{"formula": "ilmenite sodium metaantimonate", "sg": "R3̄, rhombohedral", "xc": "PBE", "total spin moment [μB/formula unit]": 0.00}
{"formula": "B20 RuGe", "sg": "P213", "xc": "r2SCAN", "total spin moment [μB/formula unit]": 0.00}
{"formula": "CsMnO₈Se₂", "sg": "C2, monoclinic", "xc": "r2SCAN", "total spin moment [μB/formula unit]": 0.00}
{"formula": "Ge₃Pu", "sg": "Pm3̄m, cubic", "xc": "LDA", "remark": "not the ground state", "total spin moment [μB/formula unit]": 4.67}
{"formula": "GeN₄PbZn₂", "sg": "Pmn2₁, orthorhombic", "xc": "r2SCAN", "total spin moment [μB/formula unit]": 0.00}
{"formula": "NaO₆ScTi₂", "sg": "Pmc2₁, orthorhombic", "xc": "HSE06", "total spin moment [μB/formula unit]": 0.00}
{"formula": "Ir2ZrSi", "sg": "P63/mmc", "xc": "r2SCAN", "total spin moment [μB/formula unit]": 0.00}
{"formula": "Ir₂Sb₂TiZr", "sg": "P4̄m2, tetragonal", "xc": "HSE06", "total spin moment [μB/formula unit]": 0.00}
{"formula": "theta-aluminium oxide", "xc": "r2SCAN", "total spin moment [μB/formula unit]": 0.00}
{"formula": "CoReTa", "sg": "P3m1, trigonal", "xc": "PBE", "remark": "another spin order may be lower", "total spin moment [μB/formula unit]": 2.13}
{"formula": "Br₈In₂Ta", "sg": "P1̄, triclinic", "xc": "r²SCAN+rVV10", "total spin moment [μB/formula unit]": 0.00}
{"formula": "GeSe₄Sn", "sg": "I4̄, tetragonal", "xc": "r²SCAN+rVV10", "total spin moment [μB/formula unit]": 0.00}
{"formula": "As₃CaLi₃Sr₂", "sg": "P6̄m2, hexagonal", "xc": "r2SCAN", "total spin moment [μB/formula unit]": 0.00}
{"formula": "Ti4NbCu3", "sg": "P4/mmm", "xc": "PBEsol+SOC", "remark": "another spin order may be lower", "total spin moment [μB/formula unit]": 2.04}
{"formula": "Ba2RuSnO6", "sg": "P4/mmm", "xc": "HSE06", "remark": "doubtful; another spin order may be lower", "total spin moment [μB/formula unit]": 2.0}
{"formula": "In3Al7Sb10", "sg": "Cm", "xc": "r²SCAN+rVV10", "total spin moment [μB/formula unit]": 0.00}
{"formula": "Cr₂IrRh₆", "sg": "C2/m, monoclinic", "xc": "r2SCAN", "total spin moment [μB/formula unit]": 2.91}
{"formula": "La₂Mn₂O₃Te₂", "sg": "Immm, orthorhombic", "xc": "WC", "total spin moment [μB/formula unit]": 0.00}
{"formula": "Rb4Li3CuSe2S2", "sg": "P-4m2", "xc": "rev-vdW-DF2", "total spin moment [μB/formula unit]": 0.00}
{"formula": "AsBNb", "sg": "P6₃/mmc, hexagonal", "xc": "PBE", "total spin moment [μB/formula unit]": 0.00}
{"formula": "manganese(II) selenide", "sg": "P6₃mc, hexagonal", "xc": "r2SCAN", "remark": "not the ground state", "total spin moment [μB/formula unit]": 5.0}
{"formula": "HfS₂Se₂V", "sg": "P2/m, monoclinic", "xc": "optB88-vdW+SOC", "remark": "another spin order may be lower", "total spin moment [μB/formula unit]": 1.07}
{"formula": "Bi₁₂Ni₄Sr", "sg": "Im3̄, cubic", "xc": "r²SCAN+rVV10", "total spin moment [μB/formula unit]": 0.00}
{"formula": "AlO₆Sc₃", "sg": "R3̄, rhombohedral", "xc": "HSE06", "total spin moment [μB/formula unit]": 0.00}